r2SCAN predicts that monoclinic ZrPt2Cu2 (C2/m) has a quadrupole coupling size (Cu) of 4.40 MHz and a highest NQR line (Cu) of 2.42 MHz.
PET-MAD-S 1.6 (machine-learned potential) gives trigonal SrRu2O6 (P-31m) (under biaxial strain of +0.8% in the (10-10) plane) a lowest optical phonon at the zone centre (negative if imaginary) of 110.5 cm⁻¹.
rMS-RPBEl predicts that tetragonal VW2GeSi5 (110) (I4mm) (6.8-Å-thick slab) has a density of states within about 0.2 eV of the Fermi level of 0.691 states/eV per atom.
r²SCAN+rVV10 with HSE06 band edges predicts that CaZn2As2(0001) (P-3m1) deposited on HfO2(111) (Fm-3m) has a valence offset (film less substrate) of 4.15 eV and a conduction offset (film less substrate) of -0.07 eV.
r²SCAN+rVV10 predicts that the SbPO4 homobilayer has a work of separation of 0.471 J/m², a shear stiffness of 47.2 GPa/nm and a gap between the layers' outermost nuclei of 1.880 Å.
r2SCAN gives rhombohedral BaSrAsI (R3m) (+1.6% (11-20) biaxial strain, out-of-plane dimension fixed) (remark: without LO-TO splitting) a top optical phonon of 145 cm⁻¹.
r2SCAN predicts that La2Te4O11 (C2/c) has an electron mass (at 14° from c) of 1.2 m_e, an electron mass (along b) of 3.9 m_e and an electron mass (at 14° from the normal to the bc plane) of 4.5 m_e.
LDA predicts that cubic MgPd2Cu (Fm-3m) has a lowest optical phonon at the zone centre (negative if imaginary) of 152.5 cm⁻¹.
SOGGA gives Li4Ag (I4/m) a density of states within about 0.2 eV of the Fermi level of 0.394 states/eV per atom.
r2SCAN gives rhombohedral La6RhIrIn2 (R-3) a field gradient Vzz (In) of -1.56 ×10²¹ V/m², a field gradient's asymmetry (In) of 0.00, a quadrupole coupling size (In) of 29.2 MHz and a highest NQR line (In) of 4.87 MHz.
Measurements on UPt2Si2 (P4/nmm) find an ordered moment of 1.67 μB (for U). r2SCAN predicts that tetragonal UPt2Si2 (P4/nmm) has a largest spin moment within a sphere of 2.45 μB.
PET-MAD, on structures that it relaxed and DFT didn't predicts that hexagonal Ag13Ta12N11 (0001) (P-6m2) (remark: on the second side of (0001), next to Ag) has a barrier to splitting gaseous H2O by a learned potential, which relaxed the structures of 1.31 eV, a barrier to splitting adsorbed H2O by a learned potential, which relaxed the structures of 1.57 eV, a transition-state energy for splitting H2O by a learned potential, which relaxed the structures of 1.31 eV and an energy of H2O's fragments side by side by a learned potential, which relaxed the structures of 0.68 eV.
SevenNet-0 (machine-learned potential) gives orthorhombic Ni2CuIn (Pmmm) an energy of formation of -0.03 eV per atom.
r2SCAN gives rhombohedral Hf3Ti4TaN8 (R-3m) a resistivity times mean free path along worst axis of 7.56 ×10⁻¹⁶ Ω m².
r²SCAN+rVV10 shifted to the HSE06 gap predicts that monoclinic Ba2PaAs3 (C2/m) has a refractive index at long wavelengths of 3.34, an electronic permittivity of 11.1, a refractive index at 589 nm of 3.14, a birefringence at long wavelengths of 0.157, a birefringence at 589 nm of 0.202 and an onset of direct absorption at 1 per μm of 1.28 eV.
PBEsol gives trigonal ordered Ga0.25Al0.75As0.5Sb0.5 (P3m1) (sheared by +2.25% between the [0001] and [11-20] axes) an energy relative to the unstrained cell of 1.043 meV/atom and a shear stress of 0.576 GPa.
Eliashberg theory (on r²SCAN's linear response, with PBEsol's spin-orbit correction) predicts that trigonal YHf2N3 (P-3m1) has a coherence length without defects in r2SCAN, with any correction for spin-orbit coupling of 172 nm, a product of λ and the phonons' mean square energy in r2SCAN, with any correction for spin-orbit coupling of 978 meV² and a logarithmic mean energy of the phonons that couple in r2SCAN, with any correction for spin-orbit coupling of 29.0 meV.
r²SCAN+U gives CuMoF6 (I4/mmm) an electron mass (in the ab plane) of 2.8 m_e and an electron mass (along c) of 0.80 m_e.
r²SCAN+rVV10 gives La3SbPO (P21/m) an interband ε2 (0.5 eV) of 11, an interband ε2 (0.75 eV) of 6.3, an interband ε2 (1 eV) of 5.6, an interband ε2 (1.25 eV) of 4.0, an interband ε2 (1.5 eV) of 3.8 and an interband ε2 (2 eV) of 5.5.
r2SCAN gives triclinic SrLa7Cu3ZnO16 (P1) a net moment of 0.00 μB per atom.
r²SCAN with spin–orbit coupling gives rhombohedral CsRb2AlF6 (R-3m) a r2SCAN gap with the coupling of 6.43 eV.
EAM (force field) gives Co4PtNi (P6/mmm) (at 6 GPa) a lowest optical phonon at the zone centre (negative if imaginary) of -98.13 cm⁻¹.
r2SCAN gives rhombohedral Na3Mn3CrS8 (R-3m) a computed whole band gap of the insulating spin of 1.56 eV.
SevenNet-l3i5 (machine-learned potential) gives rhombohedral SrNiAgSi (R3m) a bulk modulus of 64 GPa.